Calculated properties

r2SCAN+rVV10 predicts that cadmium selenite [Pnma, orthorhombic] has a shear modulus of 34 GPa and a Young's modulus of 89 GPa. r2SCAN predicts that Sc2CuSi3 [Fmmm] has a shear modulus of 74 GPa and a Young's modulus of 182 GPa. r2SCAN gives SeTi$_2$ [C2/m, monoclinic] a shear modulus of 48.1 GPa, a Young's modulus of 121 GPa, a Poisson ratio of 0.25, a density of 5.28 g/cm³, a hydrostatic bulk modulus of 81.0 GPa and a universal anisotropy index of 0.32. r2SCAN predicts that Li2MnH4 [Cmmm] has a shear modulus of 26 GPa and a Young's modulus of 60 GPa. r2SCAN predicts that As$_3$CuGe$_2$ [Cc, monoclinic] has a shear modulus of 43 GPa and a Young's modulus of 107 GPa. r2SCAN gives Ti4GeSi7 [I212121] a shear modulus of 119 GPa and a Young's modulus of 281 GPa. r2SCAN gives MgCo3Al2 [P4/mmm] a shear modulus of 108 GPa, a Young's modulus of 249 GPa, a Poisson ratio of 0.15, a density of 5.87 g/cm³, a hydrostatic bulk modulus of 116 GPa and a universal anisotropy index of 0.42. r2SCAN+rVV10 predicts that AsLa$_4$NSe$_2$ [P2/m, monoclinic] has a shear modulus of 44.8 GPa, a Young's modulus of 114 GPa, a Poisson ratio of 0.27, a density of 6.42 g/cm³, a hydrostatic bulk modulus of 82.4 GPa and a universal anisotropy index of 0.98.